Q: What does r²SCAN+U give for NaCu4O(PO4)2Cl (space group P2_1/c)?
A: The nearest neighbours (P–O) is 1.52 Å, the nearest neighbours (Cu–O) is 1.84 Å, the nearest neighbours (Na–O) is 2.25 Å and the nearest neighbours (Cu–Cl) is 2.45 Å.

Q: What does r2SCAN give for A15 Nb3Si (space group Pm-3n)?
A: The nearest neighbours (Nb–Nb) is 2.55 Å and the nearest neighbours (Nb–Si) is 2.85 Å.

Task: estimate the r2SCAN result for Ba3Ga3Si (space group Imm2).
Answer: nearest neighbours (Ga–Si) 2.49 Å, nearest neighbours (Ga–Ga) 2.56 Å, nearest neighbours (Ba–Ga) 3.49 Å and nearest neighbours (Ba–Si) 3.49 Å

Q: What does r2SCAN give for Ba4Ag3Au (space group Pmm2)?
A: The nearest neighbours (Ag–Ag) is 2.97 Å, the nearest neighbours (Ag–Au) is 3.04 Å, the nearest neighbours (Ba–Ag) is 3.44 Å and the nearest neighbours (Ba–Au) is 3.44 Å.

Task: estimate the r2SCAN result for CeSc3S6 (space group P2_1/m).
Answer: nearest neighbours (Sc–S) 2.51 Å and nearest neighbours (Ce–S) 2.87 Å

Task: estimate the r2SCAN result for Mg2Rh5AlSi2 (space group P4/mbm).
Answer: nearest neighbours (Rh–Si) 2.32 Å, nearest neighbours (Rh–Al) 2.60 Å and nearest neighbours (Mg–Si) 2.70 Å

Q: What does r2SCAN give for Ca2WO5 (space group C2)?
A: The nearest neighbours (W–O) is 1.79 Å and the nearest neighbours (Ca–O) is 2.26 Å.

Task: estimate the r²SCAN+U result for NiGeO2 (space group P1).
Answer: nearest neighbours (Ge–O) 1.80 Å and nearest neighbours (Ni–O) 1.83 Å